Calculated properties

formula & space group & functional & remark & average DOS within approximately ±0.2 eV of the Fermi level [states/eV per atom] & spin polarisation near the Fermi level [%] & largest local spin magnetic moment μ$_{spin}$ [μ_B] \\
\hline
V2FePd5 & P-4m2 & DFT (PBEsol) & doubtful & 0.963 & -56.08 & 2.484 \\